Calculated properties

formula; space group; theory; effective density of valence states at 300 K [per cm³]; distance to the next valence band of its spin [eV]; distance to the valence top of the other spin [eV]
Cs3NbBr7; Cm; r2SCAN+rVV10; 6.5e+20; 1.36; 1.45